DFT (r2SCAN) predicts that La3RuPb (P63/mmc) has a magnetic moment of 0.00 μB per atom.